Simulation summary

FeCoIr6 [P4/mmm] by DFT-r2SCAN => energy above the convex hull 43 meV per atom, energy of cohesion 6.54 eV per atom, Fermi-level density of states 0.78 per eV per atom, bare linear specific-heat coefficient γb 14.64 mJ/(mol K²), density 19.25 g/cm³, ΔEf with SOC -0.032 eV per atom
Mg3Pd2AuIn3 [P-62m] by DFT-r2SCAN => energy above the convex hull 26 meV per atom, energy of cohesion 3.16 eV per atom, Fermi-level density of states 0.23 per eV per atom, bare linear specific-heat coefficient γb 4.86 mJ/(mol K²), density 8.18 g/cm³, ΔEf with SOC -0.503 eV per atom
NbMo2B4 [Immm] by DFT-r2SCAN => energy above the convex hull 9 meV per atom, energy of cohesion 6.68 eV per atom, Fermi-level density of states 0.34 per eV per atom, bare linear specific-heat coefficient γb 5.67 mJ/(mol K²), density 7.92 g/cm³
Fr3RbHg2F9 [P-3m1] by DFT-r2SCAN => energy above the convex hull 9 meV per atom, Fermi-level density of states 0.20 per eV per atom, bare linear specific-heat coefficient γb 7.0 mJ/(mol K²), density 6.93 g/cm³, ΔEf with SOC -2.263 eV per atom